monoclinic HfZr2Pt4As4 (Pm) was studied in PBEsol, where its unit-cell volume equals 195.6 Å³ and its number of formula units Z equals 1.
Within MACE-MPA-0 (machine-learned potential), tetragonal BeAg2PbSe4 (I-4) is found to have a unit-cell volume of 411.5 Å³ and a number of formula units Z of 2.
Pb2ZrSnO6 (R3) was studied in HSE06, where its unit-cell volume (hexagonal axes) equals 421.5 Å³ and its number of atoms in the cell equals 30.
Within r2SCAN, tetragonal SrMgPt2Sn (I-4m2) is found to have a unit-cell volume (10 atoms) of 222.2 Å³.
Within HSE12s, monoclinic Cu2GeSe3 (Cc) is found to have a unit-cell volume of 526.6 Å³ and a number of atoms in the cell of 24.
rhombohedral Mg2CdZnO4 (R3m) was studied in MACE-MPA-0 (machine-learned potential), where its unit-cell volume (hexagonal axes) equals 257.8 Å³ and its number of formula units Z equals 3.
NiFe3O6 (Cmmm) was studied in r2SCAN (remark: not the ground state; doubtful), where its unit-cell volume equals 188.4 Å³, its number of atoms in the cell equals 20 and its volume per atom equals 9.419 Å³.
orthorhombic HfO2 (Pbca) was studied in PET-MAD-S 1.6 (machine-learned potential), where its unit-cell volume equals 277.6 Å³ and its number of formula units Z equals 8.